{"compound": "LiSrLuS3", "space_group": "C2/m, monoclinic", "method": "HSE06", "calculated band-gap energy [eV]": 2.6}
{"compound": "Na2UO2(P2O7)", "space_group": "Pna21, orthorhombic", "system": "electron trapped by its own lattice distortion", "method": "r2SCAN", "energy gain of the trapped state over the delocalized state [eV]": 0.95, "energy level below the conduction band minimum [eV]": 1.88, "structural distortion energy ΔE_dist [eV]": 0.93, "barrier height for site-to-site hopping [eV]": 0.27}